First-principles data

| compound | space group | method | remark | result |
|---|---|---|---|---|
| Ga4SbP3 | P-43m | PET-MAD-S 1.6 (machine-learned potential) | - | unit cell volume (8 atoms) 177.9 Å³; volume per atom 22.23 Å³ |
| zinc-blende gallium nitride | - | DFT-PBEsol | - | volume of the unit cell (8 atoms) 90.92 Å³ |
| Cs4Pd2SeTe3 | Pm | hybrid DFT (HSE06) | - | unit cell volume 372.1 Å³; number of formula units Z 1 |
| Bi4Ce3Pd3 | I-43d | DFT (r2SCAN) | - | cell volume V 1032 Å³; number of formula units Z 4 |
| AlB3P4 | P3m1 | DFT-PBEsol | - | unit cell volume (Z = 1) 107.4 Å³ |
| Ge3O8Sn | C2/m | PET-OMat-S (machine-learned potential) | - | unit cell volume 250.6 Å³; number of atoms in the cell 24; volume per atom 10.44 Å³ |
| Br5ClRb2V2 | Amm2 | hybrid DFT (HSE06) | not the ground state | unit-cell volume 627.2 Å³; number of formula units Z 2 |
| Na6OSe2 | P-3m1 | DFT (r2SCAN) | - | cell volume V (Z = 1) 179.5 Å³ |
| CsPbBr2Cl | P4/mmm | DFT-PBEsol | - | unit cell volume 194.7 Å³; number of formula units Z 1 |
| B1 chromium nitride | - | DFT-PBE | not the ground state; doubtful | volume of the conventional unit cell (Z = 4) 73.01 Å³ |
| Lu2Mg2Zr | I4/mmm | DFT-PBEsol | - | unit cell volume (Z = 2) 244.1 Å³ |
| γ-yttrium disilicate | - | DFT (r2SCAN) | - | cell volume V (Z = 2) 283.8 Å³; volume per atom 12.90 Å³ |
| B2S4Sr | R-3 | PBEsol+D3 | - | unit-cell volume (hexagonal axes, Z = 9) 1314 Å³ |
| PtRh | R-3m | DFT-PBEsol | - | cell volume V (hexagonal axes) 85.57 Å³; number of atoms in the cell 6; volume per atom 14.26 Å³ |
| alpha-mercury sulfide | - | r2SCAN+D3(BJ) | doubtful | volume of the unit cell (Z = 3) 144.9 Å³ |
| Cd2MgTe4Zn | C2 | DFT-PBE | - | conventional cell volume 544.0 Å³; number of formula units Z 2 |
| carbon disulfide | P42/mnm | HSE06+D3 | - | unit cell volume (6 atoms) 185.5 Å³ |
| wurtzite indium phosphide | - | PET-OMAD-S+D3(BJ) (machine-learned potential) | - | cell volume V (Z = 2) 98.74 Å³ |
| FeMn2NZn | P4/mmm | DFT (r2SCAN) | - | volume of the conventional unit cell 59.20 Å³; number of formula units Z 1 |
| AuHfSc | C2/m | DFT (r2SCAN) | - | unit cell volume 247.8 Å³; number of atoms in the cell 12; volume per atom 20.65 Å³ |
| Ca3Cu8Ga | R3m | DFT (r2SCAN) | - | unit-cell volume (hexagonal axes, 36 atoms) 571.0 Å³ |
| NiPtSi2 | Pmc21 | SevenNet-l3i5 (machine-learned potential) | - | unit-cell volume 109.4 Å³; number of atoms in the cell 8; volume per atom 13.67 Å³ |
| CmSiO4 | I41/amd | DFT (r2SCAN) | - | cell volume V (24 atoms) 307.0 Å³; volume per atom 12.79 Å³ |
| LiNaO4S | I-4 | PBEsol+D3 | - | unit-cell volume 187.1 Å³; number of formula units Z 2; volume per atom 13.37 Å³ |